BaSn2I6 (R-3m, No. 166) was studied in optB88-vdW, where its cell volume V (hexagonal axes) equals 1212 Å³ and its number of formula units Z equals 3.
Within PET-OMAD-S (machine-learned potential), Cu2Al3 (P-3m1, No. 164) is found to have a cell volume V (5 atoms) of 72.46 Å³ and a volume per atom of 14.49 Å³.
Within r2SCAN, Mg5CdTe3Se3 (Pmm2) is found to have a cell volume V (Z = 1) of 285.8 Å³.
RbH (P63/mmc) was studied in PET-MAD-S 1.6 (machine-learned potential), where its cell volume V (4 atoms) equals 129.1 Å³.
TmPdZn (Pnma) was studied in r2SCAN, where its cell volume V (12 atoms) equals 223.4 Å³.
dicesium molybdate (C2/m, No. 12) was studied in PBE, where its cell volume V (Z = 4) equals 683.8 Å³ and its volume per atom equals 24.42 Å³.
GePb2 (P3m1, No. 156) was studied in HISS, where its cell volume V equals 410.7 Å³ and its number of formula units Z equals 4.
xenon (Fmmm, No. 69) was studied in PET-OMat-S+D3(BJ) (machine-learned potential), where its cell volume V equals 546.0 Å³ and its number of atoms in the cell equals 8.